Computed values

| Compound | Symmetry | Theory | Result |
|---|---|---|---|
| hexagonal SrAuAs | P-6m2 | DFT (LDA) | volume of the unit cell (3 atoms) 71.14 Å³ |
| rhombohedral AcBr2F | R3m | r2SCAN+rVV10 | unit cell volume (hexagonal axes, Z = 3) 345.2 Å³ |
| monoclinic K2Ag2ThSe4 | C2/m | r2SCAN+rVV10 | unit cell volume (Z = 2) 489.6 Å³ |
| orthorhombic K3CrS4 | Fmm2 | r2SCAN+rVV10 | unit cell volume (32 atoms) 857.9 Å³ |
| Mo2Al | I4/mmm | PET-MAD-S 1.6 (machine-learned potential) | unit cell volume 92.64 Å³; number of formula units Z 2 |
| K4TeO4 | P-1 | DFT-r2SCAN | conventional cell volume (Z = 2) 362.5 Å³; volume per atom 20.14 Å³ |
| tetragonal AuIn2 | I4/mcm | DFT-PBEsol | unit cell volume 260.3 Å³; number of formula units Z 4 |
| cubic Zr6AuAg | Pm-3 | MS1 | unit cell volume 167.8 Å³; number of formula units Z 1; volume per atom 20.98 Å³ |
| hexagonal SiGe2 | P-6m2 | DFT-PBE | conventional cell volume 271.8 Å³; number of formula units Z 4 |
| monoclinic PbSi5C3Ge3 | Cm | DFT-r2SCAN | unit-cell volume 389.2 Å³; number of atoms in the cell 24 |
| GeAs4Se8 | F-43m | r2SCAN+rVV10 | unit cell volume (Z = 4) 1322 Å³ |
| CeNF | R-3m | DFT-PBEsol | unit cell volume (hexagonal axes) 254.1 Å³; number of formula units Z 6 |